First-principles data

Na2CrF4 (P2_1/c, No. 14), T = 300 K by r²SCAN+U -> lattice thermal conductivity 1.9 W/(m K), isotopically pure lattice thermal conductivity 1.9 W/(m K), lattice thermal conductivity in 100 nm grains 1.7 W/(m K), lattice thermal diffusivity 0.66 mm²/s, isochoric heat capacity 2.89 MJ/(m³ K), heat capacity weighted anharmonic linewidth percent of frequency 6.8
Mn2Co4PdPtNi8 (I-42m, No. 121) by DFT-PBEsol -> formation energy 0.0 eV per atom
Ba2CrNbO6 (P63/mmc), (11-22) surface, ending in O (out of BaO3) over half a plane of BaO, O, Nb, BaO2 (out of BaO3), Cr, BaO3, Cr, BaO3, Nb, O, BaO, O, Nb, BaO3 and Cr by r²SCAN+U -> moment within spheres of topmost atoms (Cr) 2.25 μB
BiSb3Se6 (P2_1/m, No. 11) by r²SCAN+rVV10 -> elastic constant (C46) 5.3 GPa
Ta2NbTe2Se4 (P3m1) by r²SCAN+rVV10 -> states at the Fermi level per eV per atom of its element (Ta 5d) 0.92, states at the Fermi level per eV per atom of its element (Nb 4d) 0.77, states at the Fermi level per eV per atom of its element (Te 5s) 0.003, states at the Fermi level per eV per atom of its element (Te 5p) 0.35, states at the Fermi level per eV per atom of its element (Se 4p) 0.11
NiHf2S4 (Cm, No. 8), T = 300 K by DFT-r2SCAN -> lattice thermal conductivity within one 100 nm grain (a) 2.9 W/(m K), lattice thermal conductivity within one 100 nm grain (b) 6.0 W/(m K), lattice thermal conductivity within one 100 nm grain (c) 4.6 W/(m K)
Cu2CdGeTe3Se (Cm, No. 8), T = 300 K by r²SCAN+rVV10 -> frequency below which heat is carried (50%) 26 cm-1, frequency below which heat is carried (90%) 71 cm-1
PbHf0.25Sn0.75O3/PbSnO3 on PbHf0.25Sn0.75O3(001) by a dielectric-dependent hybrid+SOC -> hole barrier from the first layer into the second 0.024 eV, computed first layer's gap 3.796 eV, computed second layer's gap 3.014 eV
BaDy2PdO5 (P4/mbm) by DFT-r2SCAN -> distance to the next valence band 0.00 eV
ordered GaAs0.875P0.125 (F-43m, No. 216), P(Ga), 16e (0.13, 0.13, 0.13) by r²SCAN with HSE06 band edges (remark: further charges may be stable) -> emission width at 300 K (hole capture at charge 0) 0.22 eV
ordered MoS1.75Te0.25 (R3m, No. 160) by DFT-PBEsol -> volume 18 Å³ per atom
Dy3CuSiS7 (P6_3, No. 173) by DFT-r2SCAN (remark: 4f levels left out) -> computed least direct gap 2.27 eV
SrMg2Sb2 (P-3m1, No. 164), T = 300 K by r²SCAN+rVV10 -> frequency below which heat is carried (50%) 62 cm-1, frequency below which heat is carried (90%) 95 cm-1
ZnPtF6 (P-31c) by DFT-r2SCAN -> computed least direct gap with spin-orbit coupling 2.57 eV
ZrSSe/MoSi2N4 heterobilayer by r²SCAN+rVV10 with HSE06 band edges (remark: this method failed a lab check: barrier for holes) -> hole barrier from the lower sheet into the upper 0.362 eV
BaMg2Bi2 (Pnma), temperature: 300 by r²SCAN+rVV10 -> lattice thermal conductivity along c at 300 K by the Boltzmann equation in r2SCAN 1.01 W/(m K)
VRhGe (P4/nmm) by DFT-r2SCAN (remark: The state that began with all its spins parallel has lost its moments, and lies 72 meV per spin above this order in r2SCAN, which is far less than parallel spins do in the model. So its spins don't follow the model, and none of these values can be relied on) -> Neel temperature 729 K, mean field temperature 1380 K, Curie Weiss temperature -1330 K
YAgAuAl (F-43m) by DFT-r2SCAN -> elastic constant (C11) 125 GPa, elastic constant (C12) 91.0 GPa, elastic constant (C44) 12.4 GPa
MnFeGe2 (Imm2, No. 44) by DFT-r2SCAN -> largest atomic moment 2.41 μB, magnetisation 0.00 T, size of the spin polarisation at Fermi level 0.00 %, lead of parallel spins over the best other order -22 meV per magnetic atom
Ag2AuF6 (C2/c) by DFT-r2SCAN -> electrons per atom (filled shells, Ag 4d) 9.6, band centre from the Fermi level (filled shells, Ag 4d) -1.93 eV, electrons per atom (filled shells, Au 5d) 8.6, band centre from the Fermi level (filled shells, Au 5d) -3.83 eV, electrons per atom (filled shells, F 2p) 5.6, band centre from the Fermi level (filled shells, F 2p) -3.90 eV
MgMoO4·H2O (P-1, No. 2), Mo(Mg) by r²SCAN with HSE06 band edges -> zero phonon line (electron capture at charge +2) 3.16 eV, relaxation energy (electron capture at charge +2) 0.84 eV, mean phonon energy (electron capture at charge +2) 87 meV, lower bound on the Huang Rhys factor (electron capture at charge +2) 9.7, emission peak if radiative (electron capture at charge +2) 2.32 eV
amorphous Si–Ca–O–N (29.8 at.% Si, 10.5 at.% Ca, 38.8 at.% O and 20.9 at.% N) by r²SCAN with HSE06's shift (remark: a learned potential made the glass) -> computed Tauc gap 5.557 eV, refractive index at 633 nm 1.724
Nb3VSe6 (P6_322, No. 182) by DFT-r2SCAN -> field gradient Vzz (V) 1.63 ×10²¹ V/m², field gradient's asymmetry (V) 0.00, quadrupole coupling size (V) 2.05 MHz, highest NQR line (V) 0.440 MHz, field gradient Vzz (Se) 4.61 ×10²¹ V/m², field gradient's asymmetry (Se) 0.19
Sc2ZrNi3Al3 (Amm2, No. 38) by DFT-r2SCAN -> shear modulus 54.7 GPa, Young's modulus 144 GPa, Poisson ratio 0.31, density 5.14 g/cm³, hydrostatic bulk modulus 127 GPa, universal anisotropy index 1.6
ordered InP0.5Sb0.5 (110) surface (I-42d, No. 122), thickness t = 8.8 Å by DFT-PBEsol -> surface electron affinity 3.9 eV
CaPbCl2I2 (P-1, No. 2) by r²SCAN+rVV10 (remark: without LO-TO splitting) -> highest zone-center phonon 234 cm⁻¹
SrN (C2/m), at 300 K by DFT-r2SCAN -> median speed (heat carriers along the best direction) 1.9 km/s
Rb4AuI2Cl (P2/m, No. 10) by r²SCAN+rVV10 -> formation energy -1.4 eV per atom
tantalum hemicarbide (P-31m, No. 162) by DFT-PBEsol -> lowest optical phonon at the zone centre (negative if imaginary) 115.2 cm⁻¹
Cs2RuO2Cl4 (I4/mmm, No. 139) by r²SCAN+D3(BJ) -> lowest optical phonon at the zone centre (negative if imaginary) -118.1 cm⁻¹, mean electronic relative permittivity 2.890, long-wavelength refractive index (mean over directions) 1.700
Sn2TeSe2S4 (C2, No. 5) by MS0 (remark: doubtful: it includes the strain energy of another functional's geometry) -> formation energy -0.2 eV per atom
ordered Sr0.5Ca0.5Au (P4/mmm, No. 123) by DFT-r2SCAN -> states at Fermi level with spin-orbit coupling 0.71 per eV per atom